Simulation summary

compound & functional & remark & c$_{v}$ (harmonic, 100 K) [J g⁻¹ K⁻¹] & c$_{v}$ (harmonic, 150 K) [J g⁻¹ K⁻¹] & c$_{v}$ (harmonic, 200 K) [J g⁻¹ K⁻¹] & c$_{v}$ (harmonic, 250 K) [J g⁻¹ K⁻¹] & c$_{v}$ (harmonic, 300 K) [J g⁻¹ K⁻¹] & c$_{v}$ (harmonic, 400 K) [J g⁻¹ K⁻¹] \\
\hline
BC glass (atomic ratio B:C = 28:72, density 2.901 g/cm³) & r²SCAN+rVV10 & a learned potential made the glass & 0.0907 & 0.236 & 0.418 & 0.612 & 0.800 & 1.12 \\